Simulation summary

r2SCAN meta-GGA predicts that the (001) surface of tetragonal Ba<sub>3</sub>Sc<sub>2</sub>O<sub>6</sub> (space group I4/mmm) (top layer O, then Ba) has a surface formation energy of 0.6 J m-2.

r2SCAN+rVV10 gives monoclinic C<sub>10</sub>H<sub>16</sub>N<sub>10</sub>S<sub>2</sub>Zn (space group C2/c) an effective mass m<sub>n</sub>* for electrons 7° away from the c axis of 6.0 m_e, an electron effective mass m* along a direction tilted 7° from the reciprocal axis a* of 16 m_e and an electron mass parallel to the b-axis of 28 m_e.

r2SCAN shifted to the HSE06 gap gives YAcPuO6 (space group P-31c) a n(0) of 2.02, a high-frequency relative permittivity of 4.07, a 589 nm refractive index of 2.08, a long-wavelength birefringence of 0.145, a Δn(589 nm) of 0.172 and a threshold energy for direct absorption of 1 per micrometer of 2.69 eV.

r2SCAN meta-GGA gives tetragonal Ag<sub>2</sub>Zn<sub>9</sub>Al (space group P4/mmm) an absorptive part of the interband relative permittivity at 3 eV of 9.1 and an absorptive part of the interband relative permittivity at 5 eV of 2.1.

r2SCAN+rVV10 shifted to the HSE06 gap predicts that trigonal Mg<sub>2</sub>GeI<sub>6</sub> (space group P-31m) has a refractive index perpendicular to the c axis at 589 nm of 2.47 and a refractive index n in the crystallographic c direction at λ = 589 nm of 2.38.

r2SCAN+rVV10 with HSE06 band edges predicts that the 2D heterostructure LaOBr/MoSe<sub>2</sub> (remark: this method failed a lab check: barrier for holes) has a band offset VBM(MoSe<sub>2</sub>) − VBM(LaOBr) of 2.31 eV.

r2SCAN meta-GGA predicts that Li2LuYFe2H12 (space group F-43m) has a mass per unit volume of 4.72 g/cc, a ΔE vs. competing phases of 1 meV per atom and a cohesion energy of 3.25 eV/atom.

HSE06 hybrid DFT gives tetragonal NiSiP<sub>2</sub> (space group P-4m2) (biaxial ε<sub>∥</sub> = +0.5%, (001) plane) a computed E<sub>g</sub> of 0.0 eV.

HSE06 + spin-orbit coupling predicts that electrons as charge carriers in monoclinic SrZnTeO<sub>5</sub> (space group C2/c) has a highest power factor normalised by the relaxation time at 300 K of 2.5 ×10¹⁰ W/(m K² s), a highest power factor normalised by the relaxation time at 600 K of 6.9 ×10¹⁰ W/(m K² s) and a highest power factor normalised by the relaxation time at 900 K of 12 ×10¹⁰ W/(m K² s).

HSE06 hybrid DFT predicts that cubic NbCo<sub>2</sub>Cu (space group Fm-3m) has a mean density of states in a window of roughly ±0.4 eV centred on E<sub>F</sub> of 0.229 states/eV per atom.

r2SCAN meta-GGA gives tetragonal Mn<sub>2</sub>ZnAl (space group P4/mmm) a number of electrons in occupied 3d states per Mn atom of 5.8, a manganese 3d band centre (filled states only, Fermi level at zero) of -2.83 eV, a number of electrons in occupied 3d states per Zn atom of 9.9, a zinc 3d band centre (filled states only, Fermi level at zero) of -7.64 eV, a number of electrons in occupied 3p states per Al atom of 3.0 and an aluminum 3p band centre (filled states only, Fermi level at zero) of -3.52 eV.

When ZnSe (F-43m) is measured, the density is 5.26 g/cm³ (cubic) and the cohesive energy is 2.7 eV per atom (zincblende). r2SCAN meta-GGA predicts that zinc blende ZnSe has a mass per unit volume of 5.27 g/cc, a ΔE vs. competing phases of -527 meV per atom and a cohesion energy of 2.85 eV/atom.

HSEsol gives tetragonal Rb<sub>2</sub>SnBr<sub>2</sub>I<sub>2</sub> (space group I4/mmm) a CBM effective mass of 0.19 m_e.

r2SCAN meta-GGA gives Sc2NiIrAl4 (space group Amm2) a plasma energy of 3.95 eV, a root-mean-square Fermi velocity of 4.17 ×10⁵ m/s, a ρλ of 14.5 ×10⁻¹⁶ Ω m², a ħω_p,min of 3.20 eV, a ħω_p (max) of 4.74 eV and an electrical resistivity times electron mean free path (ρ·λ) for transport along the best axis of 11.0 ×10⁻¹⁶ Ω m².

r2SCAN meta-GGA predicts that monoclinic Ba<sub>2</sub>AgAuZn (space group P2<sub>1</sub>/m) has a number of electrons in occupied 3d states per Zn atom of 10 and a zinc 3d band centre (filled states only, Fermi level at zero) of -7.47 eV.

r2SCAN shifted to the HSE06 gap predicts that AgMg4(AsO4)3 (space group I-42d) has a n(0) of 1.76, a high-frequency relative permittivity of 3.08, a 589 nm refractive index of 1.78, a long-wavelength birefringence of 0.034, a Δn(589 nm) of 0.036 and an Abbe number of 53.

r2SCAN+rVV10 predicts that orthorhombic LiBaLaS<sub>3</sub> (space group Pnma) has an electron DOS effective mass of 0.82 m_e, an effective conduction band density of states (300 K) of 1.9e+19 per cm³, a ΔE to next CB of 0.40 eV, a hole effective mass of 1.4 m_e, a valence band DOS mass of 1.5 m_e and a hole effective density of states (Nv) at 300 K of 4.8e+19 per cm³.

In experiments on unstrained BeH2 (phase not stated), the refractive index is 1.648 (at 589 nm). G0W0+BSE gives tetragonal BeH<sub>2</sub> (beryllium hydride) (space group I-42d) (under uniaxial strain of -1.2% in the [100] direction) a binding energy E<sub>b</sub> of the lowest-energy direct exciton of 0.866 eV, an E<sub>opt</sub> (first bright exciton) of 8.003 eV and a n<sub>BSE</sub>(589 nm) of 1.798.

r2SCAN + spin-orbit coupling gives V2MoO8 (space group C2/m) (remark: The undoped crystal's own electrons and holes change the coefficient by 10 μV/K or more up to 10²⁰ per cm³ at 300 K, up to 10²¹ at 600 K and up to 10²¹ at 900 K, and the second set's often at heavier doping and lower temperature too. Those values, of which some even have their sign reversed, hang on the gap, and on giving electrons and holes the same relaxation time. r2SCAN usually makes a gap too narrow) a σ<sub>3</sub>/τ (undoped, 300 K) of 0.0033 ×10¹⁸ per Ω m s, a σ<sub>3</sub>/τ (undoped, 600 K) of 0.019 ×10¹⁸ per Ω m s and a σ<sub>3</sub>/τ (undoped, 900 K) of 0.044 ×10¹⁸ per Ω m s.

r2SCAN+U+rVV10 predicts that monoclinic Sn<sub>2</sub>VBr<sub>6</sub> (space group P2<sub>1</sub>/c) has an energy above hull (E<sub>hull</sub>) of 9 meV per atom, a mass per unit volume of 4.73 g/cc and a spin-orbit-corrected formation energy per atom of -0.940 eV/atom.

SevenNet-l3i5 (machine-learned potential) predicts that ZnAlGaSe2S2 (space group P222) has an atomic volume of 23 Å³/atom.

r2SCAN+rVV10 gives triclinic C<sub>13</sub>H<sub>18</sub>N<sub>4</sub>O<sub>2</sub> (space group P-1) an electron DOS effective mass of 9.1 m_e, an effective conduction band density of states (300 K) of 6.9e+20 per cm³, a ΔE to next CB of 0.00 eV, a hole effective mass of 3.9 m_e, a valence band DOS mass of 9.5 m_e and a hole effective density of states (Nv) at 300 K of 7.4e+20 per cm³.

r2SCAN meta-GGA predicts that VMo5B4 (space group P4/m) has a computed E<sub>g</sub> of 0.0 eV.

r2SCAN+rVV10 predicts that CsErNb6Br18 (space group P-31c) has a m<sub>e</sub>* (∥ ab) of 15 m_e and a m<sub>e</sub>* along c of 3.7 m_e.

r2SCAN meta-GGA predicts that monoclinic Ba<sub>2</sub>Ca<sub>2</sub>Au<sub>4</sub>As<sub>3</sub>P (space group Cm) (pressure: 1 GPa) has a minimum optical phonon frequency ω<sub>min</sub> at the Γ point (imaginary modes negative) of 50.15 cm^-1.

r2SCAN+rVV10 gives F-43m LiAlGe(100) on P4/nmm BiOBr(001) an ideal work of separation of 0.27 J m-2 and a shortest nearest-neighbor distance across the interface of 2.70 Å.

PET-OMat-S+D3(BJ) (machine-learned potential) gives trigonal Sn<sub>3</sub>Pt<sub>2</sub>S<sub>8</sub>Se<sub>2</sub> (space group P3m1) a minimum optical phonon frequency ω<sub>min</sub> at the Γ point (imaginary modes negative) of 17.86 cm^-1.

HSE06 hybrid DFT gives monoclinic AlAs<sub>3</sub>O<sub>9</sub> (space group Cc) a computed E<sub>g</sub> of 4.9 eV.

r2SCAN+U predicts that monoclinic Na<sub>5</sub>Mo<sub>2</sub>F<sub>13</sub> (space group C2/m) has a ΔE<sub>f</sub> of -3.0 eV/atom.

r2SCAN + spin-orbit coupling predicts that electrons in Ga2SeS2 (space group Imm2) has a thermoelectric power (TEP) at 600 K with doping of 1e+18 per cubic centimetre of -418 μV K⁻¹, a thermoelectric power (TEP) at 600 K with doping of 1e+19 per cubic centimetre of -232 μV K⁻¹ and a thermoelectric power (TEP) at 600 K with doping of 1e+20 per cubic centimetre of -121 μV K⁻¹.

r2SCAN meta-GGA gives orthorhombic Y<sub>2</sub>Cu<sub>3</sub>Si (space group Fmmm) an optical reflectivity R at 450 nm of 37 %, an optical reflectivity R at 550 nm of 65 %, an optical reflectivity R at 633 nm of 69 % and an optical reflectivity R at 650 nm of 69 %.

revPBE+D3 gives Ce15B8N25 (space group R-3c) a ΔE<sub>f</sub> of -1.4 eV/atom.